Simulation summary

ordered BeSiAs1.5P0.5 in No. 5, substitutional lithium impurity at the beryllium site (Li_{Be}) / r2SCAN with HSE06 band edges / acceptor ionization energy (1-/0) 0.05 eV / (1-/0) thermodynamic transition level below the conduction band edge 1.56 eV